Q: What does r²SCAN give for trigonal HfTa₈Pt₈AuGa₉ (P31m) (temperature: 300)?
A: The lattice contribution to the thermal conductivity at room temperature, maximized over direction (Boltzmann equation, r2SCAN functional) is 19.33 W m⁻¹ K⁻¹, the average LTC at room temperature excluding isotope scattering, from r2SCAN Boltzmann transport calculations is 19.22 W m⁻¹ K⁻¹, the four-phonon contribution to the total scattering rate of heat-carrying phonons at room temperature (BTE, r2SCAN) is 3.0 %, the phonon mean-free-path at a normalised accumulated thermal conductivity of 0.5 at room temperature (Peierls–Boltzmann equation, r²SCAN) is 123.3 nm, the κph,a (300 K, r2SCAN BTE) is 18.98 W m⁻¹ K⁻¹ and the κ_lat,b (300 K, BTE, r2SCAN) is 18.98 W m⁻¹ K⁻¹.

Q: What does r²SCAN give for PrBiHf2O7 (P21)?
A: The lattice contribution to the thermal conductivity at room temperature, maximized over direction (Boltzmann equation, r2SCAN functional) is 1.75 W m⁻¹ K⁻¹.

Task: estimate the r²SCAN result for tetragonal Cs₄VSe₄ (P4₂/nmc) (temperature: 300) (remark: without scattering by spins).
Answer: lattice contribution to the thermal conductivity at room temperature, maximized over direction (Boltzmann equation, r2SCAN functional) 0.37 W m⁻¹ K⁻¹, average LTC at room temperature excluding isotope scattering, from r2SCAN Boltzmann transport calculations 0.37 W m⁻¹ K⁻¹, κph,a (300 K, r2SCAN BTE) 0.37 W m⁻¹ K⁻¹, κ_lat,b (300 K, BTE, r2SCAN) 0.37 W m⁻¹ K⁻¹ and c-axis phonon thermal conductivity κph at room temperature (Boltzmann transport equation, r²SCAN meta-GGA) 0.36 W m⁻¹ K⁻¹

Task: estimate the r²SCAN result for monoclinic LaYO₂(O₂) (Cm).
Answer: lattice contribution to the thermal conductivity at room temperature, maximized over direction (Boltzmann equation, r2SCAN functional) 9.39 W m⁻¹ K⁻¹

Q: What does r²SCAN+rVV10 give for tetragonal ZnBeTe₂ (P4̄m2) (temperature: 300)?
A: The lattice contribution to the thermal conductivity at room temperature, maximized over direction (Boltzmann equation, r2SCAN functional) is 22.64 W m⁻¹ K⁻¹, the average LTC at room temperature excluding isotope scattering, from r2SCAN Boltzmann transport calculations is 23.42 W m⁻¹ K⁻¹, the four-phonon contribution to the total scattering rate of heat-carrying phonons at room temperature (BTE, r2SCAN) is 11.6 %, the phonon mean-free-path at a normalised accumulated thermal conductivity of 0.5 at room temperature (Peierls–Boltzmann equation, r²SCAN) is 119.2 nm, the κph,a (300 K, r2SCAN BTE) is 22.64 W m⁻¹ K⁻¹ and the κ_lat,b (300 K, BTE, r2SCAN) is 22.64 W m⁻¹ K⁻¹.

Experiment gives SnSe (Pnma) a thermal conductivity of 0.02 W/(cm K) (orthorhombic distorted rock salt, 300 K).
Q: What does r²SCAN+rVV10 give for α-SnSe (Pnma) (temperature: 300)?
A: The lattice contribution to the thermal conductivity at room temperature, maximized over direction (Boltzmann equation, r2SCAN functional) is 2.67 W m⁻¹ K⁻¹, the average LTC at room temperature excluding isotope scattering, from r2SCAN Boltzmann transport calculations is 1.87 W m⁻¹ K⁻¹, the four-phonon contribution to the total scattering rate of heat-carrying phonons at room temperature (BTE, r2SCAN) is 16.0 %, the phonon mean-free-path at a normalised accumulated thermal conductivity of 0.5 at room temperature (Peierls–Boltzmann equation, r²SCAN) is 12.0 nm, the κph,a (300 K, r2SCAN BTE) is 1.05 W m⁻¹ K⁻¹ and the κ_lat,b (300 K, BTE, r2SCAN) is 2.67 W m⁻¹ K⁻¹.

Q: What does r²SCAN+rVV10 give for rhombohedral MgZnTeSe (R3m)?
A: The lattice contribution to the thermal conductivity at room temperature, maximized over direction (Boltzmann equation, r2SCAN functional) is 15.03 W m⁻¹ K⁻¹.

Q: What does r²SCAN+rVV10 give for monoclinic Cu₂CdSiTeSe₃ (Cm) (temperature: 300, grain: 1)?
A: The lattice contribution to the thermal conductivity at room temperature, maximized over direction (Boltzmann equation, r2SCAN functional) is 3.47 W m⁻¹ K⁻¹, the average LTC at room temperature excluding isotope scattering, from r2SCAN Boltzmann transport calculations is 3.29 W m⁻¹ K⁻¹, the four-phonon contribution to the total scattering rate of heat-carrying phonons at room temperature (BTE, r2SCAN) is 15.7 %, the phonon mean-free-path at a normalised accumulated thermal conductivity of 0.5 at room temperature (Peierls–Boltzmann equation, r²SCAN) is 135.5 nm, the κph,a (300 K, r2SCAN BTE) is 3.47 W m⁻¹ K⁻¹ and the κ_lat,b (300 K, BTE, r2SCAN) is 3.38 W m⁻¹ K⁻¹.

Task: estimate the r²SCAN result for MnGeO4 (Cmmm) (temperature: 300) (remark: without scattering by spins).
Answer: lattice contribution to the thermal conductivity at room temperature, maximized over direction (Boltzmann equation, r2SCAN functional) 65.44 W m⁻¹ K⁻¹, average LTC at room temperature excluding isotope scattering, from r2SCAN Boltzmann transport calculations 46.86 W m⁻¹ K⁻¹, κph,a (300 K, r2SCAN BTE) 39.41 W m⁻¹ K⁻¹, κ_lat,b (300 K, BTE, r2SCAN) 31.10 W m⁻¹ K⁻¹ and c-axis phonon thermal conductivity κph at room temperature (Boltzmann transport equation, r²SCAN meta-GGA) 65.44 W m⁻¹ K⁻¹

Task: estimate the r²SCAN+D4 result for tetradymite (Bi2Te2S) (R-3m).
Answer: lattice contribution to the thermal conductivity at room temperature, maximized over direction (Boltzmann equation, r2SCAN functional) 2.57 W m⁻¹ K⁻¹

Task: estimate the r²SCAN result for tetragonal LiCu₂VS₄ (P4̄2m) (temperature: 300).
Answer: lattice contribution to the thermal conductivity at room temperature, maximized over direction (Boltzmann equation, r2SCAN functional) 10.09 W m⁻¹ K⁻¹, average LTC at room temperature excluding isotope scattering, from r2SCAN Boltzmann transport calculations 8.08 W m⁻¹ K⁻¹, four-phonon contribution to the total scattering rate of heat-carrying phonons at room temperature (BTE, r2SCAN) 15.3 %, phonon mean-free-path at a normalised accumulated thermal conductivity of 0.5 at room temperature (Peierls–Boltzmann equation, r²SCAN) 77.6 nm, κph,a (300 K, r2SCAN BTE) 10.09 W m⁻¹ K⁻¹ and κ_lat,b (300 K, BTE, r2SCAN) 10.09 W m⁻¹ K⁻¹

Q: What does r²SCAN give for Cd2SnSiAs4 (I-4) (temperature: 300, grain: 50)?
A: The lattice contribution to the thermal conductivity at room temperature, maximized over direction (Boltzmann equation, r2SCAN functional) is 6.34 W m⁻¹ K⁻¹, the average LTC at room temperature excluding isotope scattering, from r2SCAN Boltzmann transport calculations is 6.19 W m⁻¹ K⁻¹, the four-phonon contribution to the total scattering rate of heat-carrying phonons at room temperature (BTE, r2SCAN) is 14.2 %, the phonon mean-free-path at a normalised accumulated thermal conductivity of 0.5 at room temperature (Peierls–Boltzmann equation, r²SCAN) is 229.8 nm, the κph,a (300 K, r2SCAN BTE) is 6.34 W m⁻¹ K⁻¹ and the κ_lat,b (300 K, BTE, r2SCAN) is 6.34 W m⁻¹ K⁻¹.

Q: What does r²SCAN+rVV10 give for tetragonal MgBeGe₂As₄ (I4̄)?
A: The lattice contribution to the thermal conductivity at room temperature, maximized over direction (Boltzmann equation, r2SCAN functional) is 24.33 W m⁻¹ K⁻¹.